Task: estimate the r2SCAN+D3(BJ) result for B2NP [Cm].
Answer: shortest center-to-vertex distance in the N coordination polyhedron 1.515 Å and longest N–neighbour distance in the first coordination sphere 1.545 Å